Computed values

Within DFT-r2SCAN, NdZn in Pm$\bar{3}$m is found to have a Fermi-level DOS projected onto Nd 5d orbitals (per eV per Nd atom) of 1.70 and a Fermi-level DOS projected onto Zn 3d orbitals (per eV per Zn atom) of 0.021.